AgCuCl2 in P3m1
functional: PET-MAD-S 1.6 (machine-learned potential)
unit cell volume (4 atoms): 88.81 Å³

Ag2LaYSe4 in P2/m
functional: MACE-MPA-0 (machine-learned potential)
cell volume (8 atoms): 205.2 Å³

Hg3Zn5S7Se in P3m1
functional: PBEsol
unit-cell volume: 349.7 Å³
number of formula units Z: 1

Gd3Ta2N6 in I4/mmm
functional: r2SCAN
unit cell volume (Z = 2): 308.0 Å³
volume per atom: 14.00 Å³

ordered Ta0.5Nb0.5Re in C2/m
functional: LAK
unit cell volume (8 atoms): 133.3 Å³

galena (PbS) in Fm-3m
functional: r2SCAN
volume of the unit cell: 213.2 Å³
number of formula units Z: 4

AgInTe2 in P2_1
functional: LDA
unit-cell volume (16 atoms): 524.8 Å³
volume per atom: 32.80 Å³

SnPbSeTe in P6_3mc
functional: BEEF-vdW
cell volume V (Z = 2): 343.5 Å³